- Zr2TiNi4As4 [Pm]: r2SCAN unit-cell volume (Z = 1) 172.0 Å³
- La3Y3MgS8 [R-3m, No. 166]: r2SCAN unit-cell volume (hexagonal axes) 1089 Å³, number of atoms in the cell 45